At the r²SCAN+U level, Rb2PuO2F4 (space group No. 12) shows a net magnetic moment of 0.22 μB per atom.

At the DFT-PBEsol level, Ba3NiRu2Ir3As6 (space group No. 22) (+1.2% biaxial strain parallel to (100)) shows a volume of 21.0 Å³ per atom.